Computed values

r²SCAN predicts that LaNb2O6 (Pmma, #51) has a lowest principal plasma energy of 2.09 eV, an intermediate principal plasma energy normalized to the largest of 0.93, a solar absorption efficiency of a flat surface of 69 %, a daylight transmittance at a film thickness of 10 nm of 93 %, a quasi-static Q_LSPR (−ε1/ε2) at 633 nm of 0.00 and a reflectance at 633 nm of 4 %.